At the r²SCAN level, Ba2W2N5 (C2/m) shows a R(450 nm) of 28 %, a R(550 nm) of 26 %, a R(633 nm) of 27 % and a R(650 nm) of 27 %.